| compound | space group | functional | result |
|---|---|---|---|
| Sr2MgAlN3 | P2_12_12_1, orthorhombic | r2SCAN meta-GGA | calculated minimum vertical gap between the valence and conduction bands 2.37 eV |
| KDyVCl6 | P-31c | r2SCAN+U+rVV10 | cell volume per atom 28.3 Å³/atom |